crystal, symmetry, case, theory, result
Zr-Cu-Zn compound ZrCu₂Zn, "Fm3̄m, No. 225", -, DFT-r2SCAN, shear modulus 49.6 GPa; Young's modulus 133 GPa; Poisson ratio 0.34; density 8.06 g/cm³; hydrostatic bulk modulus 137 GPa; universal anisotropy index 0.84
tungsten manganese boride (WMn₂B₄), "Immm, No. 71", (015) face, DFT-r2SCAN, surface energy 2.1 J/m2
ScTiFeCo, F-43m, -, DFT-r2SCAN, "electrons per atom (filled shells, Co 3d) 7.9; band centre from the Fermi level (filled shells, Co 3d) -2.02 eV"
thallium tin chloride (TlSn₂Cl₅), "I4/mcm, No. 140", Mössbauer signal from 119Sn nuclei, r2SCAN+rVV10, isomer shift against CaSnO3 or SnO2 (Sn) 4.03 mm/s; quadrupole splitting (Sn) -1.22 mm/s; field gradient Vzz (Sn) 13.4 ×10²¹ V/m²; field gradient's asymmetry (Sn) 0.79